First-principles data

r2SCAN+rVV10 gives Ca2HgN2 [I4/mmm] a net moment of 0.00 μB/formula unit.
r2SCAN+rVV10 gives ZnBiO$_2$Cl [#11] a net moment of 0.00 μB/formula unit.
r2SCAN+rVV10 gives RbBr$_2$Cl [#160] a net moment of 0.00 μB/formula unit.
r2SCAN predicts that Ca$_7$BaN$_4$Br$_4$ [#160] has a net moment of 0.00 μB/formula unit.
r2SCAN predicts that BeScP [#194] has a net moment of 0.00 μB/formula unit.
r2SCAN gives FeCu5PtNi [Amm2] (remark: another spin order may be lower) a net moment of 3.94 μB/formula unit.
r2SCAN predicts that Tl2Np2O7 [C2/m] has a net moment of 0.00 μB/formula unit.
r2SCAN+U predicts that Sr3Mn2IrO9 [P-3m1] has a net moment of 5.00 μB/formula unit.
r2SCAN predicts that Nb2GeN [Cmcm] has a net moment of 0.00 μB/formula unit.
HSE06 predicts that WZnN$_2$ [#186] has a net moment of 0.00 μB/formula unit.
rev-vdW-DF2 predicts that dysprosium iodide (DyI$_3$) [#12] (remark: 4f moments left out) has a net moment of 0.00 μB/formula unit.
WC predicts that rutile iron(II) fluoride [#136] (remark: not the ground state) has a net moment of 4.00 μB/formula unit.
PBEsol predicts that NiPt$_2$ [#12] (remark: other calculations of this phase find no net moment) has a net moment of 1.06 μB/formula unit.
revTPSS predicts that Cu$_4$ZrSi$_2$ [#136] has a net moment of 0.00 μB/formula unit.
revPBE predicts that NiCoIn [P63/mmc] (remark: another spin order may be lower) has a net moment of 1.08 μB/formula unit.
HSE06 gives LaSc7Cr8Te8O48 [P-1] a net moment of 0.00 μB/formula unit.